Task: estimate the HSE06 result for Ag5NaF4 [I4mm].
Answer: conventional cell volume (20 atoms) 385.6 Å³

Task: estimate the r2SCAN result for Zr2NbAuN [P4/mmm].
Answer: conventional cell volume 84.06 Å³ and number of atoms in the cell 5